- LiNiBe5 (P-6m2): DFT (r2SCAN) cell volume V (Z = 1) 60.97 Å³, volume per atom 8.710 Å³